Calculated properties

formula  space group  functional  result
In2BN2P  Imm2  r²SCAN  cell volume V 171.1 Å³; number of formula units Z 2
ordered Al<sub>0.75</sub>In<sub>0.25</sub>Se  Pm-3m, cubic  r2SCAN+SOC  unit cell volume 173.0 Å³; number of atoms in the cell 8
CaHgGe  P6<sub>3</sub>mc, hexagonal  GGA-PBEsol  cell volume V 135.7 Å³; number of atoms in the cell 6; volume per atom 22.61 Å³
Li<sub>2</sub>Hf<sub>2</sub>O<sub>5</sub>  P4/mmm, tetragonal  MACE-MPA-0 (machine-learned potential)  cell volume V 123.1 Å³; number of atoms in the cell 9; volume per atom 13.68 Å³
Sr<sub>2</sub>FeO<sub>4</sub>  C2/m, monoclinic  r2SCAN+U  cell volume V 445.5 Å³; number of atoms in the cell 28
LuGa<sub>2</sub>Al  Cmcm, orthorhombic  r²SCAN  cell volume (Z = 4) 293.1 Å³; volume per atom 18.32 Å³
In<sub>2</sub>PN  P-4m2, tetragonal  GGA-PBE  unit cell volume (Z = 1) 83.33 Å³; volume per atom 20.83 Å³
Ta<sub>3</sub>Ru<sub>4</sub>Cu  Pmmm, orthorhombic  r²SCAN  unit-cell volume (8 atoms) 120.6 Å³
SnMgTe<sub>2</sub>  P3m1, trigonal  rVV10  conventional cell volume 286.0 Å³; number of formula units Z 2; volume per atom 35.75 Å³
cesium hexafluorostannate  P-3m1, trigonal  CHGNet 0.3.0 (machine-learned potential)  unit-cell volume 189.9 Å³; number of atoms in the cell 9
Sr<sub>3</sub>Cu<sub>9</sub>Ga<sub>2</sub>  Immm, orthorhombic  r²SCAN  unit cell volume (Z = 2) 521.9 Å³
Ca<sub>3</sub>LuNP<sub>2</sub>  Immm, orthorhombic  AM05  unit cell volume 296.5 Å³; number of formula units Z 2